First-principles data

r2SCAN gives Bi₂ZnSnO₈ [#15] a cell volume of 593.3 Å³ and a number of formula units Z of 4.
PBEsol gives ScAuGe [#216] a unit cell volume (Z = 4) of 237.2 Å³.
r2SCAN gives V₃In₂Sn₅ [#38] a volume of the unit cell (160 atoms) of 3541 Å³.
r2SCAN+rVV10 predicts that AgCd2GaTe4 [I-42m] has a unit cell volume of 517.4 Å³, a number of formula units Z of 2 and a volume per atom of 32.34 Å³.
optB88-vdW predicts that cubic Laves phase LuAl₂ [#227] has a conventional cell volume (Z = 8) of 461.0 Å³.
r2SCAN+rVV10 gives Ca₂TaON₂ [#164] a volume of the unit cell (Z = 1) of 74.22 Å³ and a volume per atom of 12.37 Å³.
PBEsol predicts that NaScO2 [I41/amd] has a cell volume V of 179.9 Å³, a number of formula units Z of 4 and a volume per atom of 11.24 Å³.
r2SCAN predicts that CoAl₂Si₂ [#12] has a cell volume V (Z = 4) of 279.0 Å³ and a volume per atom of 13.95 Å³.
r2SCAN gives ScCo₅ [#191] a cell volume V (6 atoms) of 77.64 Å³.
SevenNet-0 (machine-learned potential) predicts that KCaNb₂O₆ [#65] has a cell volume V (Z = 2) of 263.1 Å³.
PBEsol gives NbSnO4 [P2/c] a conventional cell volume of 147.6 Å³ and a number of atoms in the cell of 12.
HSE06 gives Mn3Po(SeO3)8 [P-1] a cell volume V of 559.1 Å³ and a number of atoms in the cell of 36.
PBEsol gives Ca₃Ag₂Ga [#123] a unit cell volume (6 atoms) of 143.6 Å³.
PBEsol predicts that BiScHf₂O₈ [#3] has a unit cell volume of 148.2 Å³ and a number of atoms in the cell of 12.
r2SCAN+rVV10 gives YZrAsS₅ [#186] a conventional cell volume of 365.6 Å³ and a number of formula units Z of 2.
r2SCAN+rVV10 predicts that CaSnGe [Cmcm] has a volume of the conventional unit cell of 308.8 Å³ and a number of atoms in the cell of 12.